{"formula": "La5PtGa2", "sg": "Pbam", "xc": "r²SCAN", "theoretical Eg (with SOC) [eV]": 0.00}
{"formula": "monoclinic Br4Cl2K2Os", "sg": "No. 12", "xc": "r2SCAN+rVV10", "first-neighbor distance r(Os–Cl) [angstrom]": 2.30, "first-neighbor distance r(Os–Br) [angstrom]": 2.51, "first-neighbor distance r(K–Cl) [angstrom]": 3.24}
{"formula": "Sr2MgSb2", "sg": "Cmc21", "xc": "r2SCAN and r2SCAN+rVV10", "optical dielectric constant": 8.34, "ionic dielectric constant ε_ion": 5.82, "optical refractive index": 2.89, "n_max − n_min": 0.067, "normal-incidence reflectance below the band gap": 0.236, "electronic dipole polarizability [Å³ per formula unit]": 28.6}
{"formula": "orthorhombic Al4LuNi", "sg": "No. 63", "xc": "r²SCAN", "R(450 nm) [%]": 60, "R(550 nm) [%]": 59, "R(633 nm) [%]": 58, "R(650 nm) [%]": 58}
{"formula": "FeCoSn2", "sg": "P2/m", "xc": "r²SCAN", "first-neighbor distance r(Fe–Co) [angstrom]": 2.54, "first-neighbor distance r(Co–Sn) [angstrom]": 2.57, "dNN(Fe–Fe) [angstrom]": 2.59}
{"formula": "monoclinic AuRbScTe3", "sg": "No. 11", "xc": "r2SCAN+rVV10", "gold 5d density of states at the Fermi energy per eV per gold atom": 0.21, "scandium 3d density of states at the Fermi energy per eV per scandium atom": 0.13, "tellurium 5s density of states at the Fermi energy per eV per tellurium atom": 0.005, "tellurium 5p density of states at the Fermi energy per eV per tellurium atom": 0.45}
{"formula": "monoclinic Ba2InSn(001) surface", "sg": "No. 11", "case": "outermost layer Ba, subsurface In", "xc": "r²SCAN", "isotropic surface stress f (tensile positive) [N/m]": 0.4}
{"formula": "orthorhombic Fe5Ni", "sg": "No. 65", "xc": "r²SCAN", "maximum on-site magnetic moment [μB]": 3.03, "saturation magnetization [T]": 2.44, "magnitude of the spin polarization at the Fermi level [%]": 48, "energy change from FM to the most stable non-FM ordering [meV per magnetic atom]": 101}